Simulation summary

InGaAl3N5 (R3m) (+3% biaxial strain in the (0001) plane) was studied in r2SCAN, where its strain energy per atom equals 25.89 meV/atom and its average of the two in-plane principal stresses (tension taken as positive) equals 11.54 GPa.